First-principles data

| Crystal | Symmetry | System | measured | Theory | Remark | Result |
|---|---|---|---|---|---|---|
| monoclinic Na3PuS6V2 | No. 12 | - | - | r2SCAN shifted to the HSE06 gap | - | refractive index at 589 nm for light polarized along b 0.59; index of refraction for a-polarized light (589 nm) 1.03; refractive index n for 589 nm light polarised normal to (001) 2.22 |
| Pt3Sn(111) deposited on lanthanum oxide (0001) (A-type sesquioxide structure) | - | - | - | r2SCAN+rVV10 | - | equilibrium interfacial distance d0 2.17 Å |
| Mg2Cu2Al | Immm | on the lattice of Mg2Pd2Al | - | vdW-DF-C09 | - | density of electronic states g(E) within roughly 0.2 eV on either side of the Fermi level 0.292 states/eV per atom |
| orthorhombic PbRa2Se3 | No. 71 | - | - | r2SCAN+rVV10 | - | computed minimum direct band gap 2.19 eV; computed band gap with SOC 1.80 eV |
| orthorhombic Ba3S7Ta2 | No. 65 | - | - | r2SCAN+rVV10 | - | color coordinate L* 56; a* value 1; CIELAB b* (+ yellow, − blue) -9; chroma C* 10 |
| orthorhombic BaLaPt10 | No. 47 | - | - | r2SCAN meta-GGA | - | electronic density of states N(EF) with SO coupling 0.65 per eV per atom |
| orthorhombic Co2Hf2In | No. 71 | - | - | r2SCAN meta-GGA | - | In 5p PDOS per atom integrated over occupied states 2.7; centroid of the occupied In 5p PDOS (EF = 0) -3.23 eV |
| amorphous Si35N33H21C11 at 2.278 g/cm³ | - | - | - | r2SCAN+rVV10 | a learned potential made the glass; this method failed its lab check; its conductivities tend to be low | kAF (T = 300 K) 0.894 W/(m·K); thermal diffusivity κ/(ρc) at room temperature 0.494 mm²/s |
| LaPdAs2 | Cmcm | - | - | r2SCAN meta-GGA | - | color coordinate L* 75; a* value 0.00; CIELAB b* (+ yellow, − blue) 4; chroma C* 4 |
| tetragonal Al2Ta5W | No. 115 | - | - | r2SCAN+D3(BJ) | - | density of electronic states g(E) within roughly 0.2 eV on either side of the Fermi level 1.253 states/eV per atom |
| rhombohedral Ba2IrLa | No. 160 | - | - | r2SCAN meta-GGA | - | magnetisation μ0M 0.010 T; spin polarisation at the Fermi level 2 % |
| monoclinic Hf2Se4Te2Zr | No. 8 | at p = 6 GPa | - | DFT-LDA | - | density of electronic states g(E) within roughly 0.2 eV on either side of the Fermi level 0.238 states/eV per atom |
| USCl9 | P212121 | - | - | r2SCAN+rVV10 | - | computed minimum direct band gap 1.67 eV; computed band gap with SOC 1.39 eV |
| TiNb2Mo | Immm | - | - | MACE-MPA-0 (machine-learned potential) | - | V/N 17.2 A^3/atom |
| monoclinic Bi3Fe4LaO12 | No. 6 | - | - | r2SCAN+U | - | Fe–O nearest-neighbor distance 2.01 Å; Bi–O nearest-neighbor distance 2.28 Å; La–O nearest-neighbor distance 2.40 Å |
| Sr7Pt3 | Pnma | - | - | r2SCAN meta-GGA | - | DOS(EF) 0.48 per eV per atom |
| Pd12Sn3Ge | P4/mmm | - | - | r2SCAN meta-GGA | - | Bader volume averaged over Pd sites 15.9 Å³; Bader volume averaged over Sn sites 15.4 Å³; Bader volume averaged over Ge sites 13.8 Å³ |
| monoclinic Ca2O6VY | No. 14 | - | - | r2SCAN meta-GGA | - | elastic tensor component C44 85.1 GPa; elastic tensor component C55 67.9 GPa; elastic tensor component C66 88.7 GPa; elastic tensor component C15 -1.8 GPa; elastic tensor component C25 19.7 GPa; elastic tensor component C35 -21.5 GPa |
| triclinic ordered VPtS3Te0.5Se0.5 | No. 1 | alternating spin-up and spin-down (001) planes | - | r2SCAN meta-GGA | - | density of electronic states g(E) within roughly 0.4 eV on either side of the Fermi level 0.277 states/eV per atom; highest spin moment of any atom 0.954 μ_B |
| Mg8Zn2In | Immm | - | - | r2SCAN meta-GGA | - | V/N 20.9 A^3/atom |
| tetragonal CaO4S | No. 141 | - | CaO4S (Cmcm): thermal conductivity 5.2 W/(m K) (273 K); CaO4S (anhydrite, Cmcm): thermal conductivity 5.4 W/(m K) (293 K), thermal conductivity 5.6 W/(m K) (298 K, k11 tensor component) | r2SCAN meta-GGA | - | lowest optical phonon frequency at Γ (imaginary shown as negative) 87.66 cm-1; Tr(κL)/3 at room temperature 8.371 W/(m·K); lattice contribution to the thermal conductivity normal to the c axis at room temperature 6.656 W/(m·K); c-axis component of the lattice thermal conductivity tensor at room temperature 11.80 W/(m·K); average κL at room temperature (isotopically pure) 8.471 W/(m·K) |
| monoclinic C12Rh5Tm8 | No. 12 | - | - | r2SCAN meta-GGA | - | Tm 5d PDOS per atom integrated over occupied states 1.9; centroid of the occupied Tm 5d PDOS (EF = 0) -3.76 eV; Rh 4d PDOS per atom integrated over occupied states 8.2; centroid of the occupied Rh 4d PDOS (EF = 0) -2.76 eV; C 2p PDOS per atom integrated over occupied states 3.2; centroid of the occupied C 2p PDOS (EF = 0) -5.33 eV |
| monoclinic Mo2NbPt2Si6 | No. 8 | - | - | PET-OMat-S (machine-learned potential) | - | V/N 14.6 A^3/atom |
| Sr2ScAlS5 | Cmc21 | holes | - | r2SCAN + spin-orbit coupling | - | S at carrier concentration 1e+18 cm⁻³ and T = 900 K 758 μV/K; S at carrier concentration 1e+19 cm⁻³ and T = 900 K 560 μV/K; S at carrier concentration 1e+20 cm⁻³ and T = 900 K 364 μV/K; S at carrier concentration 1e+21 cm⁻³ and T = 900 K 185 μV/K |